Simulation summary

compound, symmetry, functional, unit-cell volume [Å³], number of formula units Z
HfTeS, #156, r2SCAN+rVV10, 79.68, 1